When Mo₂GaC MAX phase (-2% uniaxial strain along [1-100]) is calculated with PBEsol+DMFT, the γ is 6.272 mJ/(mol K²). When Ca₂V₂N₃ in C2/m is calculated with PBEsol+DMFT, the γ is 6.419 mJ/(mol K²). We ran PBEsol+DMFT on NbWSSe₃ in P3m1 and found that its γ is 7.896 mJ/(mol K²). When Fe₃Ni₂ in R3̄m is calculated with PBEsol+DMFT, the γ is 112.20 mJ/(mol K²). We ran PBEsol+DMFT on Co₂Ni₃ in Immm and found that its γ is 97.00 mJ/(mol K²). When SrMgTiPt₂ in I4̄m2 is calculated with PBEsol+DMFT, the γ is 11.835 mJ/(mol K²). We ran PBEsol+DMFT on WVSSe2Te in P3m1 and found that its γ is 17.472 mJ/(mol K²). When Sc2CrNi9 in P4/mmm (+1.5% uniaxial strain along [001], other dimensions held) is calculated with PBEsol+DMFT, the γ is 54.07 mJ/(mol K²). We ran PBEsol+DMFT on WRuNi₂ in P4/mmm and found that its γ is 7.260 mJ/(mol K²). In experiments on LaNiAl (phase not stated), the Sommerfeld coefficient is 1.899 mJ/(mol K²) (heat capacity). When LaNiAl in C2/m is calculated with PBEsol+DMFT, the γ is 3.405 mJ/(mol K²). When the (112̄0) face of WRuB₄ in P6̄m2 (8.7 Å film) is calculated with PBEsol+DMFT, the γ is 6.084 mJ/(mol K²). When Cr2MoVN4 in P-6m2 (-2.25% biaxial strain in the (0001) plane, other dimensions held) is calculated with PBEsol+DMFT, the γ is 12.472 mJ/(mol K²). When V₄WCr in P4/mmm is calculated with PBEsol+DMFT, the γ is 22.020 mJ/(mol K²). We ran PBEsol+DMFT on the (101̄0) face of Co₃Ni in P6₃/mmc (8.5 Å film) and found that its γ is 90.52 mJ/(mol K²). When Co4In3Ge in P4/mmm (at 10 GPa) is calculated with PBEsol+DMFT, the γ is 19.896 mJ/(mol K²). When Co₄Ni₃Pd in P6̄m2 is calculated with PBEsol+DMFT, the γ is 169.12 mJ/(mol K²).